Q: What does HSE06 give for monoclinic Na2CdUBr8 (sodium cadmium uranium bromide) (P2/m)?
A: The calculated least direct gap is 3.05 eV.

Task: estimate the r2SCAN+rVV10 result for the Bi (0001)/monolayer ZrS2 junction.
Answer: unrelaxed work of separation 0.341 J/m², spacing 3.08 Å, work function of the contact 4.04 eV and change of vacuum level on adding the sheet 1.21 eV

Task: estimate the r²SCAN result for monoclinic Au-Al-Sn compound Au2AlSn (P2_1/m).
Answer: permittivity at 633 nm (ε1) -21 and permittivity at 633 nm (ε2) 26

Task: estimate the r²SCAN result for trigonal sodium lutetium tetrafluoride (NaLuF4) (P3).
Answer: shear modulus 49 GPa and Young's modulus 124 GPa

Q: What does r²SCAN give for Na4WO5 (P-1)?
A: The gap slope with pressure is 13.8 meV/GPa, the calculated gap slope with log volume is -0.96 eV, the calculated least direct gap slope with log volume is -0.93 eV and the hydrostatic bulk modulus is 69.4 GPa.

Q: What does HSE06 give for hexagonal TaZrSe2 (tantalum zirconium selenide) (P6_3/mmc)?
A: The bulk modulus is 100 GPa.

Task: estimate the r²SCAN result for orthorhombic BaSr2RuO5 (barium strontium ruthenium oxide) (Immm).
Answer: nearest neighbours (Ru–O) 1.96 Å, nearest neighbours (Sr–O) 2.47 Å and nearest neighbours (Ba–O) 2.92 Å

Task: estimate the r2SCAN+rVV10 result for Tm2S2ICl (Pmm2).
Answer: formation energy -2.31 eV per atom

Q: What does r2SCAN+D3(BJ)-ATM give for tetragonal SrHfO3 (I4/mcm)?
A: The formation energy is -3.69 eV per atom.
When SrHfO3 (monoclinic) is measured, the formation enthalpy is -1827 kJ/mol.

Task: estimate the r2SCAN+rVV10 result for Ti2AlC (0001) (P6_3/mmc) on a Ta3B2 (100) (P4/mbm) substrate.
Answer: work of separation 4.36 J/m², shortest distance across 2.15 Å and contact potential 0.14 eV

Task: estimate the r²SCAN result for ScMgZrZn (P4mm).
Answer: net magnetic moment 0.12 μB per atom

Q: What does r²SCAN give for CeYO2S (P3m1)?
A: The electron mass (in the ab plane) is 2.6 m_e and the electron mass (along c) is 2.8 m_e.

Task: estimate the HSE06+SOC result for BaCu2SnS4 (P3121).
Answer: undoped carriers of each sign (900 K) 2.1e+15 per cm³

Task: estimate the LAK result for alpha-dilanthanum trisulfide.
Answer: calculated least direct gap 1.68 eV
Experiment gives La2S3 (γ, Th3P4-defect structure, I-43d) an optical gap of 2.9 eV.

Task: estimate the HSE06 result for Cu2SnS3 (Imm2) (-2% biaxial strain in the (001) plane) (remark: doubtful).
Answer: calculated smallest direct gap 0.643 eV

Task: estimate the r²SCAN result for Sc3CoPd (Fmmm).
Answer: mean interband ε2 from 800 to 2500 nm 36

Task: estimate the HSE06+D3 result for tetragonal CClN (I4mm) (at 1.5 GPa) (remark: doubtful).
Answer: hole mass (harmonic mean over directions) 1.351 m_e

Task: estimate the r²SCAN result for orthorhombic Mo-Co-Ni compound MoCoNi6 (Amm2).
Answer: bulk modulus 229 GPa

Task: estimate the HSE06 result for tetragonal Rb2CdF2Cl2 (I4/mmm).
Answer: volume 24.4 Å³ per atom

Q: What does r2SCAN with HSE06 band edges give for interstitial O in CaMg3(CO3)4 (R32) (remark: further charges may be stable)?
A: The unpaired electrons (charge 0) is 0.00, the unpaired electrons (charge -1) is 1 and the unpaired electrons (charge -2) is 0.00.

Task: estimate the r²SCAN result for cubic Zr-Fe-Zn compound ZrFeZn4 (F-43m).
Answer: largest spin moment within a sphere 2.61 μB

Q: What does r²SCAN give for rhombohedral NiGaV3Se8 (nickel gallium vanadium selenide) (R3m) (at 300 K)?
A: The lattice thermal conductivity is 2.7 W/(m K), the isotopically pure lattice thermal conductivity is 2.7 W/(m K), the lattice thermal conductivity in 100 nm grains is 1.7 W/(m K), the lattice thermal diffusivity is 1.5 mm²/s, the isochoric heat capacity is 1.87 MJ/(m³ K) and the heat capacity weighted anharmonic linewidth percent of frequency is 2.2.

Task: estimate the r2SCAN+rVV10 result for cubic Sr3AuN (strontium gold nitride) (Pm-3m).
Answer: volume 27.1 Å³ per atom

Q: What does r2SCAN+rVV10 with HSE06 band edges give for the MgO (100) (Fm-3m)/Ga2O3 (100) (C2/m) heterojunction?
A: The valence offset (film less substrate) is 0.51 eV and the conduction offset (film less substrate) is 3.03 eV.